DFT results

Ba5Au2O8 (I4/mmm) by r2SCAN meta-GGA => vibrational contribution to the entropy at 50 K 58 J/(mol K), vibrational contribution to the entropy at 100 K 158 J/(mol K), vibrational contribution to the entropy at 200 K 321 J/(mol K), vibrational contribution to the entropy at 298 K 442 J/(mol K), vibrational contribution to the entropy at 600 K 684 J/(mol K), vibrational contribution to the entropy at 1000 K 872 J/(mol K)
RbCuO2 (Cmcm) by r2SCAN meta-GGA => vibrational contribution to the entropy at 50 K 15.6 J/(mol K), vibrational contribution to the entropy at 100 K 40.4 J/(mol K), vibrational contribution to the entropy at 200 K 79.6 J/(mol K), vibrational contribution to the entropy at 298 K 108.8 J/(mol K), vibrational contribution to the entropy at 600 K 170.4 J/(mol K), vibrational contribution to the entropy at 1000 K 219.2 J/(mol K)